First-principles data

| Formula | Space group | Theory | Result |
|---|---|---|---|
| orthorhombic Pt3 Ta1 | Pmmn, no. 59 | r2SCAN | volume of the conventional unit cell 125.1 Å³; number of atoms in the cell 8 |
| Pb2ZrTiO6 | Cm | MACE-MPA-0 (machine-learned potential) | unit cell volume 287.8 Å³; number of atoms in the cell 20 |